hexagonal B4 Hf1 Ir3 (space group P63/m, hexagonal) | r²SCAN | unit cell volume: 174.6 Å³ | number of atoms in the cell: 16 | volume per atom: 10.91 Å³
orthorhombic Bi1 La2 Te1 (space group Fddd, orthorhombic) | r²SCAN | unit cell volume (32 atoms): 1139 Å³
Ti2CoAu2 (space group I4/mmm) | r²SCAN | unit cell volume (10 atoms): 156.3 Å³
monoclinic La2 S3 (space group P21/m, monoclinic) | r²SCAN | unit cell volume: 272.2 Å³ | number of formula units Z: 2 | volume per atom: 27.22 Å³
orthorhombic B4 Mn1 V1 W2 (space group Pmm2, orthorhombic) | r²SCAN | unit cell volume: 76.96 Å³ | number of atoms in the cell: 8 | volume per atom: 9.620 Å³
hexagonal La2 N2 S2 Zr1 (space group P-6m2, hexagonal) | r²SCAN | unit cell volume (Z = 1): 144.2 Å³
Na (space group P63/mmc) | GGA-PBEsol (remark: doubtful) | unit cell volume: 71.02 Å³ | number of atoms in the cell: 2
rhombohedral F3 K3 O3 Te1 (space group R3, rhombohedral) | GGA-PBEsol (remark: doubtful: two programs disagree under PBEsol) | unit cell volume (hexagonal axes, Z = 3): 516.7 Å³
tetragonal Al2 Ga1 Ni2 Si1 (space group P-4m2, tetragonal) | r²SCAN | unit cell volume (6 atoms): 85.44 Å³
NaBa2Cu3S5 (space group C2/m) | vdW-DF-cx | unit cell volume: 911.7 Å³ | number of formula units Z: 4
tetragonal B2 C2 Y1 (space group I4/mcm, tetragonal) | r²SCAN | unit cell volume (Z = 4): 204.6 Å³
rhombohedral Al1 Ga4 N2 Sb3 (space group R3m, rhombohedral) | HSE | unit cell volume (hexagonal axes, Z = 3): 639.7 Å³
Ba2CuSe (space group P3m1) | r²SCAN | unit cell volume (8 atoms): 293.6 Å³
monoclinic Mo1 Nb1 S2 Se2 (space group Cm, monoclinic) | r2SCAN+D3(BJ)-ATM | unit cell volume: 238.9 Å³ | number of formula units Z: 2
orthorhombic Ir1 Mg1 Zn2 (space group Fmmm, orthorhombic) | PET-OMAD-S (machine-learned potential) | unit cell volume: 226.9 Å³ | number of formula units Z: 4
SrCu3O4 (space group P4/mmm) | r²SCAN (remark: doubtful) | unit cell volume: 106.1 Å³ | number of atoms in the cell: 8 | volume per atom: 13.27 Å³